DFT results

When Na4HCl2Br [P2/m] is calculated with r2SCAN meta-GGA, the volume of the unit cell is 174.7 Å³, the number of formula units Z is 1 and the volume per atom is 21.84 Å³.
We ran DFT-LDA on Pt3Au [Cmmm] and found that its cell volume V is 121.7 Å³, its number of atoms in the cell is 8 and its volume per atom is 15.21 Å³.
When RbBaBr3 [Pmmn] is calculated with HSE06 hybrid DFT, the unit-cell volume (10 atoms) is 413.0 Å³.
We ran r2SCAN+U on Ba2FeHfO6 [Fm-3m] and found that its unit cell volume (40 atoms) is 538.0 Å³.
When CoSn2 (cobalt distannide) [C2/m] is calculated with r2SCAN meta-GGA, the volume of the unit cell (Z = 12) is 775.1 Å³.
We ran DFT (PBEsol) on Sn2SiSe3S [Cm] and found that its unit cell volume is 388.2 Å³ and its number of atoms in the cell is 14.
We ran r2SCAN meta-GGA on Sc2NCl [P63/mmc] and found that its volume of the conventional unit cell is 118.2 Å³ and its number of formula units Z is 2.
We ran r2SCAN meta-GGA on YMn2GeC [Cmcm] and found that its unit cell volume is 300.8 Å³, its number of atoms in the cell is 20 and its volume per atom is 15.04 Å³.
When GeSe (germanium selenide) [R-3m] is calculated with r2SCAN+D4, the cell volume (hexagonal axes, 12 atoms) is 287.9 Å³.
We ran r2SCANh on Tl3BSe3 [P2_1/m] and found that its unit cell volume is 402.1 Å³ and its number of atoms in the cell is 14.
When Ba2Cu3AgO4 [C2/m] is calculated with PET-OMat-S (machine-learned potential), the unit cell volume is 352.4 Å³ and the number of formula units Z is 2.
We ran r2SCAN meta-GGA on cubic gadolinium trihydride and found that its unit cell volume is 143.0 Å³, its number of atoms in the cell is 16 and its volume per atom is 8.940 Å³.
We ran HSE06 hybrid DFT on K2CuBi [Cmcm] and found that its unit cell volume is 556.9 Å³, its number of formula units Z is 4 and its volume per atom is 34.81 Å³.
When BaMn2O8 [P-3m1] is calculated with PET-OMat-S+D3(BJ) (machine-learned potential), the cell volume V (Z = 1) is 190.4 Å³.
We ran r2SCANh on PbCdP2Se6 [P2_1] and found that its cell volume is 535.4 Å³ and its number of formula units Z is 2.
When cubic perovskite KSnI3 [Pm-3m] is calculated with r2SCAN meta-GGA, the unit-cell volume (Z = 1) is 237.9 Å³.
When YS2 (yttrium disulfide) [P2_1/c] is calculated with r2SCANh, the unit cell volume is 242.0 Å³, the number of formula units Z is 4 and the volume per atom is 20.16 Å³.
When LiBiHf2O6 [R3] is calculated with MACE-MPA-0 (machine-learned potential), the unit cell volume (hexagonal axes, 30 atoms) is 402.4 Å³.
When TiPtCu2 [P2_1/m] is calculated with r2SCAN meta-GGA, the volume of the conventional unit cell (8 atoms) is 108.8 Å³.
When KAcNb2O6 [P4/mmm] is calculated with r2SCAN meta-GGA, the cell volume V is 133.8 Å³ and the number of atoms in the cell is 10.
We ran HSE06 hybrid DFT on L12 FePd3 [Pm-3m] and found that its cell volume V is 57.97 Å³ and its number of formula units Z is 1.
When La7In [Fm-3m] is calculated with HSE06 hybrid DFT, the unit cell volume (Z = 4) is 1127 Å³.
When SrZr(BO3)2 [R-3] is calculated with r2SCAN meta-GGA, the unit cell volume (hexagonal axes, Z = 3) is 367.5 Å³.
When Ag2ScBO4 [I-4] is calculated with WC, the unit cell volume is 192.0 Å³ and the number of atoms in the cell is 16.